crystal, space group, method, result
InAgSiS4, I-4, r²SCAN, conventional cell volume 338.9 Å³; number of formula units Z 2
Nb2LiSe4, P-3m1, r²SCAN+rVV10, conventional cell volume (7 atoms) 137.9 Å³; volume per atom 19.70 Å³
TaTiO4, P-4m2, PBEsol, conventional cell volume (6 atoms) 60.38 Å³; volume per atom 10.06 Å³
Cu3Pt, Pm-3m, revPBE+D3, conventional cell volume (4 atoms) 48.36 Å³
K2Cd(SeCN)4·2H2O, C2/c, r²SCAN+rVV10, conventional cell volume (Z = 4) 1518 Å³
HfSc3C2Sb2, P3m1, PET-OMat-S (machine-learned potential), conventional cell volume 143.4 Å³; number of atoms in the cell 8
Bi5Al3In2, R3m, PET-OMat-S (machine-learned potential), conventional cell volume (hexagonal axes) 1086 Å³; number of atoms in the cell 30
H3O13SbTe3, R3m, r²SCAN, "conventional cell volume (hexagonal axes, 60 atoms) 768.6 Å³"
Cu2NiW, P4mm, LDA, conventional cell volume (Z = 1) 47.62 Å³; volume per atom 11.90 Å³
Zn2InAsO6, C2/c, r²SCAN, conventional cell volume 452.0 Å³; number of formula units Z 4
Y6Sb5S, C2/m, r²SCAN, conventional cell volume 683.9 Å³; number of formula units Z 2
Ag4OSe, P4mm, SCAN+rVV10, conventional cell volume (Z = 1) 122.3 Å³; volume per atom 20.39 Å³
Hf2GeN, P6_3/mmc, HSE06, conventional cell volume 121.4 Å³; number of formula units Z 2
Pd2LaP2, I4/mmm, optB86b-vdW, conventional cell volume (Z = 2) 175.1 Å³
In2CdAg2S5, P2_1, r²SCAN, conventional cell volume 496.6 Å³; number of formula units Z 2; volume per atom 24.83 Å³
LaYGa2Al2, P-3m1, PBEsol, conventional cell volume 133.2 Å³; number of formula units Z 1